First-principles data

Q: What does DFT-r2SCAN give for TaCrGaC (P63mc)?
A: The abs. cross section per particle volume (small sphere in water, 400–700 nm) is 12 μm²/μm³ and the abs. cross section per particle volume (small sphere in water, 700–1350 nm) is 4.6 μm²/μm³.

Task: estimate the DFT-r2SCAN result for Mg5Zn4Sn (#123).
Answer: abs. cross section per particle volume (small sphere in water, 400–700 nm) 8.3 μm²/μm³ and abs. cross section per particle volume (small sphere in water, 700–1350 nm) 1.0 μm²/μm³

Task: estimate the DFT-r2SCAN result for CuZn4Ga (I4/mcm).
Answer: abs. cross section per particle volume (small sphere in water, 400–700 nm) 8.0 μm²/μm³ and abs. cross section per particle volume (small sphere in water, 700–1350 nm) 2.5 μm²/μm³

Q: What does DFT-r2SCAN give for La2PdCu3P4 (P-4m2)?
A: The abs. cross section per particle volume (small sphere in water, 400–700 nm) is 13 μm²/μm³ and the abs. cross section per particle volume (small sphere in water, 700–1350 nm) is 6.9 μm²/μm³.

Task: estimate the DFT-r2SCAN result for BaLaRuIn2 (P4/mmm).
Answer: abs. cross section per particle volume (small sphere in water, 400–700 nm) 14 μm²/μm³ and abs. cross section per particle volume (small sphere in water, 700–1350 nm) 7.3 μm²/μm³

Task: estimate the r2SCAN+rVV10 result for Y2N (#164).
Answer: abs. cross section per particle volume (small sphere in water, 400–700 nm) 23 μm²/μm³ and abs. cross section per particle volume (small sphere in water, 700–1350 nm) 11 μm²/μm³

Q: What does DFT-r2SCAN give for HfMoP (#189)?
A: The abs. cross section per particle volume (small sphere in water, 400–700 nm) is 7.2 μm²/μm³ and the abs. cross section per particle volume (small sphere in water, 700–1350 nm) is 4.0 μm²/μm³.

Q: What does DFT-r2SCAN give for Zr3Ru4Al (Pmmm)?
A: The abs. cross section per particle volume (small sphere in water, 400–700 nm) is 8.5 μm²/μm³ and the abs. cross section per particle volume (small sphere in water, 700–1350 nm) is 4.8 μm²/μm³.

Q: What does DFT-r2SCAN give for Zr6Co2Rh (#71)?
A: The abs. cross section per particle volume (small sphere in water, 400–700 nm) is 12 μm²/μm³ and the abs. cross section per particle volume (small sphere in water, 700–1350 nm) is 3.9 μm²/μm³.

Task: estimate the DFT-r2SCAN result for TiRh2 (#65).
Answer: abs. cross section per particle volume (small sphere in water, 400–700 nm) 7.5 μm²/μm³ and abs. cross section per particle volume (small sphere in water, 700–1350 nm) 3.1 μm²/μm³

Q: What does DFT-r2SCAN give for Ta6W5Ga (#71)?
A: The abs. cross section per particle volume (small sphere in water, 400–700 nm) is 12 μm²/μm³ and the abs. cross section per particle volume (small sphere in water, 700–1350 nm) is 4.1 μm²/μm³.

Q: What does DFT-r2SCAN give for MgNi4Zn8 (#139)?
A: The abs. cross section per particle volume (small sphere in water, 400–700 nm) is 16 μm²/μm³ and the abs. cross section per particle volume (small sphere in water, 700–1350 nm) is 5.2 μm²/μm³.

Task: estimate the DFT-r2SCAN result for Sc3HfAl8 (#156).
Answer: abs. cross section per particle volume (small sphere in water, 400–700 nm) 12 μm²/μm³ and abs. cross section per particle volume (small sphere in water, 700–1350 nm) 4.5 μm²/μm³

Q: What does DFT-r2SCAN give for VFeRuZn (F-43m)?
A: The abs. cross section per particle volume (small sphere in water, 400–700 nm) is 9.3 μm²/μm³ and the abs. cross section per particle volume (small sphere in water, 700–1350 nm) is 3.0 μm²/μm³.

Q: What does DFT-r2SCAN give for Ni3Sb2Se2 (C2/m)?
A: The abs. cross section per particle volume (small sphere in water, 400–700 nm) is 18 μm²/μm³ and the abs. cross section per particle volume (small sphere in water, 700–1350 nm) is 4.8 μm²/μm³.

Task: estimate the DFT-r2SCAN result for Mn2FeCuN (#123).
Answer: abs. cross section per particle volume (small sphere in water, 400–700 nm) 16 μm²/μm³ and abs. cross section per particle volume (small sphere in water, 700–1350 nm) 6.4 μm²/μm³

Task: estimate the DFT-r2SCAN result for CeCoPH (#129).
Answer: abs. cross section per particle volume (small sphere in water, 400–700 nm) 18 μm²/μm³ and abs. cross section per particle volume (small sphere in water, 700–1350 nm) 4.9 μm²/μm³

Task: estimate the DFT-r2SCAN result for MoPt5 (Cmmm).
Answer: abs. cross section per particle volume (small sphere in water, 400–700 nm) 8.4 μm²/μm³ and abs. cross section per particle volume (small sphere in water, 700–1350 nm) 2.5 μm²/μm³

Q: What does DFT-r2SCAN give for ScIr4Al3 (#123)?
A: The abs. cross section per particle volume (small sphere in water, 400–700 nm) is 12 μm²/μm³ and the abs. cross section per particle volume (small sphere in water, 700–1350 nm) is 6.9 μm²/μm³.

Task: estimate the DFT-r2SCAN result for full-Heusler ScNi2Sn.
Answer: abs. cross section per particle volume (small sphere in water, 400–700 nm) 16 μm²/μm³ and abs. cross section per particle volume (small sphere in water, 700–1350 nm) 6.3 μm²/μm³

Task: estimate the DFT-r2SCAN result for Sc3RhC4 (#71).
Answer: abs. cross section per particle volume (small sphere in water, 400–700 nm) 13 μm²/μm³ and abs. cross section per particle volume (small sphere in water, 700–1350 nm) 7.1 μm²/μm³

Task: estimate the DFT-r2SCAN result for Mg3PdAg2 (#123).
Answer: abs. cross section per particle volume (small sphere in water, 400–700 nm) 21 μm²/μm³ and abs. cross section per particle volume (small sphere in water, 700–1350 nm) 1.4 μm²/μm³

Q: What does DFT-r2SCAN give for Sc2AgAu2 (P4/mbm)?
A: The abs. cross section per particle volume (small sphere in water, 400–700 nm) is 25 μm²/μm³ and the abs. cross section per particle volume (small sphere in water, 700–1350 nm) is 6.4 μm²/μm³.

Task: estimate the DFT-r2SCAN result for Sc4PS3 (Pm-3m).
Answer: abs. cross section per particle volume (small sphere in water, 400–700 nm) 29 μm²/μm³ and abs. cross section per particle volume (small sphere in water, 700–1350 nm) 15 μm²/μm³

Task: estimate the DFT-r2SCAN result for CaLa2Pd4As4 (#47).
Answer: abs. cross section per particle volume (small sphere in water, 400–700 nm) 13 μm²/μm³ and abs. cross section per particle volume (small sphere in water, 700–1350 nm) 6.3 μm²/μm³

Task: estimate the DFT-r2SCAN result for Rh6IrCu (#12).
Answer: abs. cross section per particle volume (small sphere in water, 400–700 nm) 6.8 μm²/μm³ and abs. cross section per particle volume (small sphere in water, 700–1350 nm) 1.3 μm²/μm³

Q: What does DFT-r2SCAN give for Sr3Mg2In7 (#166)?
A: The abs. cross section per particle volume (small sphere in water, 400–700 nm) is 15 μm²/μm³ and the abs. cross section per particle volume (small sphere in water, 700–1350 nm) is 3.9 μm²/μm³.

Task: estimate the DFT-r2SCAN result for Ta2MnCo (#225).
Answer: abs. cross section per particle volume (small sphere in water, 400–700 nm) 7.7 μm²/μm³ and abs. cross section per particle volume (small sphere in water, 700–1350 nm) 4.5 μm²/μm³

Task: estimate the DFT-r2SCAN result for Ni3ZnB (#51).
Answer: abs. cross section per particle volume (small sphere in water, 400–700 nm) 17 μm²/μm³ and abs. cross section per particle volume (small sphere in water, 700–1350 nm) 5.0 μm²/μm³

Task: estimate the DFT-r2SCAN result for Zr6NiSi2 (#189).
Answer: abs. cross section per particle volume (small sphere in water, 400–700 nm) 16 μm²/μm³ and abs. cross section per particle volume (small sphere in water, 700–1350 nm) 4.9 μm²/μm³

Q: What does DFT-r2SCAN give for Ca3PdZn3 (#12)?
A: The abs. cross section per particle volume (small sphere in water, 400–700 nm) is 35 μm²/μm³ and the abs. cross section per particle volume (small sphere in water, 700–1350 nm) is 4.5 μm²/μm³.

Q: What does DFT-r2SCAN give for Nb2Fe3Pt (#194)?
A: The abs. cross section per particle volume (small sphere in water, 400–700 nm) is 12 μm²/μm³ and the abs. cross section per particle volume (small sphere in water, 700–1350 nm) is 3.7 μm²/μm³.